Computed values

When Ca2ZnAsN (space group P2_1/m) is calculated with r2SCAN, the bulk modulus is 65 GPa.
When Ag2SbTe2 (space group P-1) is calculated with r2SCAN+rVV10, the bulk modulus is 33 GPa.
When La2CuScS5 (space group Cmc2_1) is calculated with r2SCAN, the bulk modulus is 82 GPa.
We ran r2SCAN on Sr2Rh5B4 (space group Fmmm) and found that its bulk modulus is 162 GPa.
We ran r2SCAN on LiSrB9O15 (space group R3c) and found that its bulk modulus is 43 GPa.
When Ta3Ge2 (space group P4/mbm) is calculated with PBEsol, the bulk modulus is 206 GPa.
We ran r2SCAN on LaRu2RhB2 (space group Cccm) and found that its bulk modulus is 219 GPa.
When CaAl2Te4 (space group P4/nbm) is calculated with r2SCAN+rVV10, the bulk modulus is 32 GPa.
We ran r2SCAN+rVV10 on Na2Mg(SO3)2·2H2O (space group P-1) and found that its bulk modulus is 34 GPa.
When ZnGa2Te2S2 (space group P1) is calculated with r2SCAN+rVV10, the bulk modulus is 44 GPa.
When Ca2Rh3AlSi4 (space group P-4m2) is calculated with r2SCAN, the bulk modulus is 124 GPa.
We ran r2SCAN on Zr2CuGeSi3 (space group Cmcm) and found that its bulk modulus is 132 GPa.
We ran r2SCAN on Ba3Si5 (space group Cmcm) and found that its bulk modulus is 41 GPa.
We ran r2SCAN on La(H2PO2)3 (space group P-1) and found that its bulk modulus is 30 GPa.
We ran r2SCAN on Y3IrO (space group Cmcm) and found that its bulk modulus is 103 GPa.
When germanium ditelluride (GeTe2) (space group Pa-3) (at the lattice parameters of PbTe2) is calculated with PBEsol, the bulk modulus is 13 GPa.
When PdCu2Zn5 (space group I4/mmm) is calculated with r2SCAN, the bulk modulus is 133 GPa.
When NiPbH6 (space group R-3m) is calculated with r2SCAN, the bulk modulus is 47 GPa.
When MoBO3 (space group P-62c) is calculated with r2SCAN, the bulk modulus is 129 GPa.
We ran r2SCAN on VPd5 (space group P4/nmm) and found that its bulk modulus is 185 GPa.
We ran r2SCAN on Sr2Ni3AgSb4 (space group P-4m2) and found that its bulk modulus is 78 GPa.
We ran r2SCAN on Sr2CuMnO3S (space group P4/nmm) and found that its bulk modulus is 101 GPa.
We ran PBEsol on ordered Hf0.5Ti0.5Ag (space group P4mm) and found that its bulk modulus is 132 GPa.
We ran r2SCAN on Pd2Pt3Ag (space group P-3m1) and found that its bulk modulus is 209 GPa.
We ran PET-OMAD-S (machine-learned potential) on Ba2HfPdO6 (space group Fm-3m) and found that its bulk modulus is 161 GPa.
When SrBe13 (space group Fm-3c) is calculated with r2SCAN, the bulk modulus is 96 GPa.
When YHf2N3 (space group P-3m1) is calculated with r2SCAN, the bulk modulus is 241 GPa.
We ran r2SCAN on GdThBi2 (space group R-3m) and found that its bulk modulus is 65 GPa.
When ReInAl2 (space group I4/mmm) is calculated with HSE06, the bulk modulus is 154 GPa.
We ran r2SCAN on GdCo4B4 (space group P4_2/nmc) and found that its bulk modulus is 236 GPa.
When Cu2ZrTe2S (space group C2/m) is calculated with r2SCAN, the bulk modulus is 48 GPa.
We ran r2SCAN on AgBi3O6 (space group P2/m) and found that its bulk modulus is 86 GPa.